First-principles data

Formula & Space group & Case & Functional & Remark & Result \\
\hline
monoclinic Cu$_3$Mn$_4$Y$_2$C$_3$ & C2/c & - & DFT-r2SCAN & - & C 2p orbital occupancy per atom 3.4; centroid of the occupied C 2p PDOS (E$_F$ = 0) -4.18 eV \\
trigonal SnGeSSe$_3$ & P3m1 & - & BEEF-vdW & - & E$_f$ -0.2 eV per atom \\
monoclinic UTl$_2$S$_2$F$_2$ & C2/m & - & DFT-HSE06 & - & calculated band-gap energy 1.7 eV \\
cubic AlRuCoTi & F$\bar{4}$3m & - & DFT-r2SCAN & - & E$_f$ -0.7 eV per atom \\
orthorhombic Au$_5$Ba$_6$P & Immm & - & DFT-r2SCAN & - & lightness (L*) 68; CIE 1976 a* coordinate 1; b* coordinate in CIELAB colour space 15; CIE 1976 a,b chroma 15 \\
triclinic C$_{15}$H$_{18}$ClNO & P$\bar{1}$ & - & r²SCAN+rVV10 & - & average Bader charge of C 0.06 e; average Bader charge of H 0.03 e; average Bader charge of O -0.74 e; average Bader charge of N -0.56 e; average Bader charge of Cl -0.27 e \\
La5PdAg4 & P4/mmm & - & DFT-r2SCAN & - & spectral position of the reflectivity minimum 610 nm; reflectance at the dip 43 % \\
rhombohedral Ir$_3$La$_8$AsTe$_4$ & R$\bar{3}$m & - & r²SCAN+rVV10 & - & worst-axis ρ$_{0λ}$ 43.4 ×10⁻¹⁶ Ω m²; spin polarisation of the current -3 % \\
Ca2SiSe4 & Pnma & interstitial Si & DD-RSH-CAM & - & (+4/+2) thermodynamic transition level above the valence band edge 0.80 eV; (+4/+2) thermodynamic transition level below the conduction band edge 3.41 eV; (+2/0) thermodynamic transition level above the valence band edge 1.90 eV; (+2/0) thermodynamic transition level below the conduction band edge 2.31 eV; (0/-1) thermodynamic transition level above the valence band edge 3.00 eV; (0/-1) thermodynamic transition level below the conduction band edge 1.21 eV \\
ScAg2GaS4 & C2 & C2 order & DFT-r2SCAN & - & average volume per atom 23 A^3/atom \\
ThNBr & P4/nmm & -1% biaxial strain in the (001) plane & DFT-HSE06 & doubtful: it relaxed to a cell whose proportions differ from the given one's by over 8% & calculated minimum vertical band gap 4.159 eV; strain energy E$_s$ 2.605 meV atom⁻¹; mean biaxial stress (tension positive) -1.740 GPa \\
tetragonal IrRu$_4$V$_5$ & P4/mmm & - & DFT-r2SCAN & - & reflectivity (450 nm) 63 %; reflectivity (550 nm) 61 %; reflectivity (633 nm) 60 %; reflectivity (650 nm) 60 % \\
tetragonal MgCu$_2$GeTe$_4$ & I$\bar{4}$2m & Te monovacancy (V$_{\mathrm{Te}}$), at the chemical potential limit most favorable to the defect & r²SCAN+rVV10 with HSE06 band edges & further charges may be stable & E$_f$(q = 0, E$_F$ = E$_{VBM}$) 1.93 eV \\
glassy Zn$_{0.44}$Ge$_{0.3}$W$_{0.2}$In$_{0.06}$O$_{1.73}$ & - & - & r²SCAN+rVV10 & a learned potential made the glass & specific heat capacity in the harmonic approximation at 100 K 0.196 J/(g K); specific heat capacity in the harmonic approximation at 150 K 0.276 J/(g K); specific heat capacity in the harmonic approximation at 200 K 0.336 J/(g K); specific heat capacity in the harmonic approximation at 250 K 0.381 J/(g K); specific heat capacity in the harmonic approximation at 300 K 0.416 J/(g K); specific heat capacity in the harmonic approximation at 400 K 0.463 J/(g K) \\
Rb2MgThTe4 & P2/m & - & r²SCAN+rVV10 & - & m$_e$*[010] 0.43 m_0; conduction-band effective mass along the [101] axis 0.65 m_0; electron effective mass m$_e$* at 8° to [10$\bar{1}$] 9.9 m_0 \\
MgCdI2 & P63/mmc & - & DFT-PBEsol & - & calculated band-gap energy 1.2 eV \\